Compound, Symmetry, System, lab value, Functional, Remark, Result
Ba₄Hf₃S₁₀, I4/mmm, -, -, r2SCAN+rVV10 and r2SCAN, -, hole polaron coupling constant (Froehlich alpha) 2.43; E_bind of the hole polaron 85 meV; hole effective mass including the polaron correction 1.6 m_e
RaSrSTe, P2/m, Pm order with 67% unlike pairs, -, DFT-PBEsol, -, energy relative to the ordered R3m structure 39.30 meV atom⁻¹
calcite-type GaBO₃, -, evaluated at temperature T = 300 K, -, DFT-r2SCAN, -, ω at 50% κph accumulation 123 cm-1; ω at 90% κph accumulation 285 cm-1
FeHfNS₂, P3̄m1, -, -, r2SCAN+rVV10, -, maximum on-site magnetic moment 3.37 Bohr magnetons; magnetic polarization J 0.00 T; energy of the lowest non-ferromagnetic order relative to the ferromagnetic state -386 meV per magnetic atom
Fe₃As, Pm3̄n, -, -, revTPSS, -, calculated E_gap 0.00 eV
Sr₂SiS₄, Ama2, -, -, r2SCAN+rVV10 shifted to the HSE06 gap, -, "direct absorption edge (α = 1 μm⁻¹) 4.61 eV; calculated absorption onset relative to the band gap 0.19 eV; direct absorption edge (α = 10 μm⁻¹) 4.93 eV; α_dir(589 nm) 0.00 per μm; ideal solar cell efficiency η (thickness L = 0.5 μm, direct absorption) 0.0 %"
KCoCrSe3, P21/m, -, -, DFT-r2SCAN, -, 46 component of the elastic stiffness tensor in Voigt notation 1.9 GPa
Ti₆CN₅, C2/m, -, -, DFT-r2SCAN, -, total e–ph coupling constant 0.52; percentage of the electron-phonon coupling constant λ from the three lowest branches 15 %; critical temperature for superconductivity 3.4 K; anisotropic superconducting transition temperature 3.6 K; Tc (McMillan) 3.8 K; Allen-Dynes superconducting critical temperature 3.9 K
CaF₂, Fm3̄m, point defect Vac_F, -, DFT-HSE06, -, charge-state transition level (+1/0) referenced to the VBM 7.66 eV; donor ionization energy (+1/0) 1.79 eV; acceptor ionization energy (0/−1) 8.55 eV; charge-state transition level (0/−1) under the CBM 0.90 eV
CsNa2SbSe4, I-42m, -, -, mBEEF, -, CBM effective mass 1.10 m_e
Sr₂Pd₃InAs₄, P4̄m2, -, -, DFT-r2SCAN, -, E_f -0.77 eV atom⁻¹
C₁₂H₁₈N₄O₆U, P1̄, -, -, r2SCAN+rVV10, -, 24 component of the elastic stiffness tensor in Voigt notation -0.5 GPa; 25 component of the elastic stiffness tensor in Voigt notation 1.7 GPa; 26 component of the elastic stiffness tensor in Voigt notation -0.5 GPa; 34 component of the elastic stiffness tensor in Voigt notation 2.6 GPa; 35 component of the elastic stiffness tensor in Voigt notation 5.7 GPa; 36 component of the elastic stiffness tensor in Voigt notation 0.8 GPa
a-Ag₂₃Se₇₇ (at.%), -, -, -, r2SCAN+rVV10, a learned potential made the glass, ρ 5.568 g/cc; E 24.870 GPa; mean coordination number (MCN) 3.283; average distance between bonded atoms 2.580 Å; ΔE_form 0.055 eV atom⁻¹
Ca₃LaH₈, Pm3̄m, (221) face, -, DFT-r2SCAN, -, specific surface energy 0.62 J m⁻²
ScNbO4, I41/a, -, -, G0W0+BSE, -, binding energy of the lowest zero-momentum exciton 0.837 eV; optical gap (lowest bright exciton) 4.884 eV; RI at 589 nm (incl. excitons) 2.284
Nb₂Si, Pnma, -, -, DFT-r2SCAN, -, EFG tensor eigenvalue Vzz for Si -2.19 ×10²¹ V/m²; asymmetry parameter of the electric field gradient at Si 0.26
NaNpBr₄, Imma, -, -, r2SCAN+U, -, net spin moment 0.00 μB/atom
Ag₂SnSeS₂, Cmc2₁, point defect Vac_Se, -, DFT-HSE06, further charges may be stable, acceptor ionization energy (0/−1) 0.84 eV; charge-state transition level (0/−1) under the CBM 0.20 eV
rodolicoite (FePO₄), -, -, -, DFT-HSE06, -, "calculated smallest direct band-gap energy Eg,dir 4.19 eV"
Pd₂AuCuSn₄, P3̄1m, -, -, r2SCAN+SOC, -, D(E) averaged from about 0.4 eV below to about 0.4 eV above EF 0.352 states/eV per atom; energy relative to the ordered P3̄m1 structure 9.119 meV atom⁻¹
Fr₅NpO₆, C2/m, -, -, r2SCAN+rVV10, -, volume per atom 24.5 Å³ per atom
Ag3IF2, C2/m, -, -, DFT-r2SCAN, -, CBM effective mass 0.30 m_e
Sb₂TeSe₂, Pnma, -, -, r2SCAN+rVV10, -, mass density 5.71 g/cc; signed distance to the hull of all other phases (positive above) 25 meV atom⁻¹; energy of cohesion 2.90 eV atom⁻¹
Y₂HfRh₃, P3̄m1, -, -, DFT-r2SCAN, -, small-sphere absorption in water over the 400–700 nm range 20 μm²/μm³; small-sphere absorption in water over the 700–1350 nm range 7.5 μm²/μm³
NbPd12Zn3, P4/mmm, -, -, DFT-r2SCAN, -, product of resistivity and electron mean free path along the least favourable axis 23.8 ×10⁻¹⁶ Ω m²
zinc-blende Si₀.₅Ge₀.₅, -, "nearest-neighbor As_Si–P_Si pair, ordered alloy structure", -, DFT-HSE06, As_Si–P_Si(+1) can rearrange into a lower defect; As_Si–P_Si can rearrange into a lower defect, charge-state transition level (+2/+1) referenced to the VBM 0.90 eV; charge-state transition level (+2/+1) under the CBM 0.19 eV
CsAsF4, P21, -, -, DFT-r2SCAN, -, highest polar LO phonon frequency 652 cm-1
Nb₂WAl, P4/mmm, -, -, DFT-r2SCAN, -, volume per atom 16.9 Å³ per atom
LiZn₆Mo₁₆TcO₅₆, P1, (010) face, -, DFT-r2SCAN, -, specific surface energy 0.19 J m⁻²
Tl₃Mn₂CrS₆, C2/m, -, -, DFT-HSE06, -, calculated E_gap 0.00 eV
2H-MoS₂, -, -, "MoS2 (P63/mmc): electron mass = 0.85 m_e (approximate, electron-doped surface layer, density of order 1e13 cm-2, ARPES)", r2SCAN+rVV10, -, CBM effective mass 0.73 m_e
YReB₄, Pbam, -, -, DFT-r2SCAN, -, nearest-neighbour spacing d(B–B) 1.74 Å; nearest-neighbour Re–B distance 2.32 Å; nearest-neighbour Y–B distance 2.66 Å